Computed values

DFT-HSE06 predicts that NaCuZrTe3 (Pnma) has a calculated E_g (direct) of 0.52 eV, a calculated E_g (with SOC) of 0.31 eV and a calculated E_g^dir (with SOC) of 0.31 eV.
DFT-r2SCAN predicts that AgHfO(PO4) (C2/c) has a formation energy relative to the convex hull of 41 meV/atom, a cohesion energy of 5.90 eV/atom, a ρ_calc of 6.29 g/cm3 and a formation energy per atom including spin-orbit coupling of -2.541 eV/atom.
DFT-r2SCAN gives IrPt7 (Fm-3m) a 400–700 nm absorption cross section per volume of a sphere in water in the small-particle limit of 9.9 μm²/μm³ and a 700–1350 nm absorption cross section per volume of a sphere in water in the small-particle limit of 1.8 μm²/μm³.
DFT-r2SCAN gives NdSb5O12 (R-3m) a cell volume per atom of 13.9 A^3/atom.
DFT-r2SCAN predicts that the phosphorus interstitial (P_i) in Pd13B2 (P-1) has an E_bind (single P interstitial) of 1.24 eV, a relaxation volume of one P interstitial of 18.8 Å3 and a change in total magnetization of the cell upon insertion of one P atom of 0.00 μ_B.
r²SCAN+rVV10 gives Ti2IrTe6 (C2/m) an absorptive part of the interband relative permittivity at 3 eV of 13 and an absorptive part of the interband relative permittivity at 5 eV of 6.2.
r²SCAN+rVV10 gives CaAu2SnSe4 (I222) (remark: without LO-TO splitting) an ω_max(Γ) of 244 1/cm.
r²SCAN0 gives zinc blende AlP (F-43m) an elastic constant C33 of 144 GPa, an elastic constant C44 of 69.4 GPa and an elastic constant C66 of 69.4 GPa.
HISS gives a neutral vacancy on the selenium sublattice (VSe) (site 3 of 4) in Ga3AlSe4 (P6_3mc) (48-atom cell) a calculated largest eigenvalue gap in the neighborhood of the Fermi level of 1.072 eV and a calculated HOMO-LUMO energy gap ΔE_HL of 1.072 eV.
r²SCAN+U+rVV10 predicts that SrMn2Cl6 (P-31m) has a Neel temperature of 9.3 K, a mean-field ordering temperature of 17 K, a Weiss temperature of 15 K, a bandwidth of the spin-wave dispersion of 3.4 meV, a maximum spin wave speed c_max of 0.17 km s⁻¹ and a slowest magnon speed of 0.10 km s⁻¹.
r²SCAN+rVV10 predicts that a Cu(110)/cubic ZrO2(110) junction has a smallest cross-interface atomic separation of 1.97 angstrom and an interface dipole barrier of 1.78 eV.
DFT-r2SCAN predicts that Ba2ScIrO6 (Fm-3m) has an average Ba vibrational frequency ω_av of 109 1/cm, an average Sc vibrational frequency ω_av of 259 1/cm, an average Ir vibrational frequency ω_av of 202 1/cm and an average O vibrational frequency ω_av of 386 1/cm.
DFT-r2SCAN gives AcPa2NpO8 (I-4m2) a nearest-neighbour bond length d(Pa–O) of 2.32 angstrom, a nearest-neighbour bond length d(Np–O) of 2.44 angstrom and a nearest-neighbour bond length d(Ac–O) of 2.52 angstrom.
DFT (LDA) gives MoGaAs (P4/nmm) (on the lattice of TaGaAs) a N(E) within ~0.2 eV of E_F of 0.223 states/eV per atom.
r²SCAN+U predicts that V2AsO6 (C2) has an E_f of -2.10 eV/atom.
dielectric-dependent PBE0 gives a B0.9Si0.1O1.55/Ge7Sn gate stack (remark: a learned potential made the glass; this method failed its lab check) a calculated forbidden gap width of the dielectric of 10.651 eV.
r²SCAN+U predicts that GdMo16O44 (P1) has a μ_Gd of 6.88 μ_B.
DFT-r2SCAN gives Ca4RhIn (C2/c) a Re(ε) at 633 nm of -7.3 and an imaginary permittivity ε″ at 633 nm of 11.
HSE06 + spin-orbit coupling gives electrons as charge carriers in Ge7Si9 (Pm) a thermoelectric power (TEP) at 900 K with doping of 1e+18 per cubic centimetre of -584 μV K⁻¹, a thermoelectric power (TEP) at 900 K with doping of 1e+19 per cubic centimetre of -442 μV K⁻¹, a thermoelectric power (TEP) at 900 K with doping of 1e+20 per cubic centimetre of -254 μV K⁻¹ and a thermoelectric power (TEP) at 900 K with doping of 1e+21 per cubic centimetre of -104 μV K⁻¹.
DFT-r2SCAN gives a fluorine substitutional on oxygen adjacent to a vacancy on the indium sublattice (FO–VIn) in bixbyite In2O3 (Ia-3) a minimum computed energy of the pair at 4.78 Å relative to the pair at its shortest separation (total charge -2) of 0.72 eV and a minimum computed energy of the pair at 4.98 Å relative to the pair at its shortest separation (total charge -2) of 0.81 eV.
BEEF-vdW predicts that InGaTe2 (I4/mcm) has a cell volume per atom of 32.7 A^3/atom.
DFT-r2SCAN gives Li4PbPtO6 (C2) a principal component of the electric field gradient at the lead site of 12.1 ×10²¹ V/m² and an EFG asymmetry parameter η at the Pb site of 0.30.
DFT-r2SCAN predicts that Ba3LuRuIrO9 (P6_3mc) has a principal component of the electric field gradient at the lutetium site of 2.94 ×10²¹ V/m², an EFG asymmetry parameter η at the Lu site of 0.05, a magnitude of C_Q(Lu) of 248 MHz, a Lu NQR frequency ν_NQR (highest line) of 53.2 MHz and a principal component of the electric field gradient at the ruthenium site of 2.44 ×10²¹ V/m².
r²SCAN with HSE06 band edges gives Si on Ga's site in CuZnGaSe3 (Cm) (in the growth that favours it most) a formation energy with the Fermi level at midgap of 0.69 eV.
r²SCAN+U predicts that low-temperature orthorhombic La2NiO4 has a maximum altermagnetic spin splitting of 0.15 eV, an average AM spin splitting of 0.015 eV and an energy by which the lowest altermagnetic ordering is favored over its best non-AM competitor of -0.2 meV per magnetic atom.
DFT-r2SCAN gives Mg2Ga6Ge (Immm) a Re(ε) at 633 nm of -42 and an imaginary permittivity ε″ at 633 nm of 29.
DFT-HSE06 predicts that BaCaCu4Si4 (Cmmm) (on the lattice of BaCaAu4Si4) has a N(E) within ~0.2 eV of E_F of 0.307 states/eV per atom.
DFT-r2SCAN gives Cd3BeS4 (P-43m) a principal component of the electric field gradient at the cadmium site of 7.90 ×10²¹ V/m², an EFG asymmetry parameter η at the Cd site of 0.00, a principal component of the electric field gradient at the beryllium site of 0.00 ×10²¹ V/m², a principal component of the electric field gradient at the sulfur site of 2.00 ×10²¹ V/m², an EFG asymmetry parameter η at the S site of 0.00 and a magnitude of C_Q(S) of 3.36 MHz.
DFT-r2SCAN predicts that Ti12ZnIn3 (P4/mmm) has a Fermi-level DOS projected onto Ti 3d orbitals (per eV per Ti atom) of 0.70, a Fermi-level DOS projected onto Zn 3d orbitals (per eV per Zn atom) of 0.020, a Fermi-level DOS projected onto In 5s orbitals (per eV per In atom) of 0.016 and a Fermi-level DOS projected onto In 5p orbitals (per eV per In atom) of 0.19.
r²SCAN+U gives Ni2CrV3(PO4)6 (P1) a formation energy relative to the convex hull of 17 meV/atom and a ρ_calc of 3.50 g/cm3.
DFT-HSE06 gives Al3P2As (I-4m2) (at 1 GPa) a calculated E_g^dir of 2.583 eV.
DFT-r2SCAN predicts that YNi4In (F-43m) has an energy of the highest-frequency phonon mode of 36 meV.